{"formula": "Ca2HgZn3O6", "sg": "P3m1", "xc": "MACE-MPA-0 (machine-learned potential)", "cell volume V (12 atoms) [Å³]": 182.9}
{"formula": "GeBi2Te4", "sg": "R-3m", "xc": "rVV10", "cell volume V (hexagonal axes) [Å³]": 712.8, "number of atoms in the cell": 21}